{"compound": "Ag3 O5 Rb11", "space_group": "C2/m", "method": "r2SCAN+rVV10", "width of the clear window above the lowest plasmon [eV]": 0.95, "width of the hyperbolic range of photon energy [eV]": 0.79, "chroma C*": 10, "lightness L*": 32, "redness a*": 1, "yellowness b*": -10}
{"compound": "LiZrSe2", "space_group": "P-3m1", "method": "r²SCAN", "width of the clear window above the lowest plasmon [eV]": 0.28, "width of the hyperbolic range of photon energy [eV]": 0.89, "chroma C*": 17, "lightness L*": 62, "redness a*": -14, "yellowness b*": 9}